When Sr2RhZn3Ga4 (P-4m2) is calculated with r²SCAN, the Rh–Ga nearest-neighbor distance is 2.51 Å, the Zn–Ga nearest-neighbor distance is 2.51 Å and the Sr–Zn nearest-neighbor distance is 3.30 Å.

We ran HSE06 on the Mg-S pair (Mg_{Ga}–S_{O}) in beta-gallium oxide and found that its M_tot (q = +3) is 0 Bohr magnetons, its M_tot (q = +1) is 0 Bohr magnetons and its M_tot (q = -1) is 0 Bohr magnetons.